cubic barium stannate [Pm-3m]; HSE06 with spin-orbit coupling where it matters, averaged at 300 K; direction-averaged hole mass from HSE06: 1.88 m0
CrZn [Pm-3m]; DFT-PBE; net magnetic moment μ: 0.0 μB per atom